First-principles data

Within r²SCAN, a (101)-oriented NaLuP2S6 surface (P-1) (S termination above S and S) is found to have a surface formation energy of 0.3 J/m2.
Within r²SCAN, PtSeCl (P4_2/mmc) is found to have a DOS at the Fermi level of 0.20 per eV per atom.